Computed values

Within PBEsol, Ti2Ge3C5 [P3m1, #156] (remark: doubtful) is found to have a c-axis phonon thermal conductivity κph at T = 300 K of 37.33 W/m·K.